{"compound": "β-(Al0.625Ga0.375)2O3/β-Al0.25In0.25Ga1.5O3 interface on β-Al0.25Ga1.75O3(010)", "method": "a dielectric-dependent hybrid + SOC", "remark": "this method failed a lab check: barrier for holes", "hole barrier from the first layer into the second [eV]": -0.071}
{"compound": "ZnIn2Te2Se2", "space_group": "C2", "method": "LAK", "remark": "doubtful: it includes the strain energy of another functional's geometry", "formation energy [eV per atom]": -0.65}
{"compound": "La2In3Sn3", "space_group": "#47", "method": "r2SCAN", "reflectance (450 nm) [%]": 64, "reflectance (550 nm) [%]": 70, "reflectance (633 nm) [%]": 73, "reflectance (650 nm) [%]": 73}
{"compound": "Sr4N2I", "space_group": "#166", "method": "r2SCAN+rVV10", "theoretical band gap [eV]": 0.00}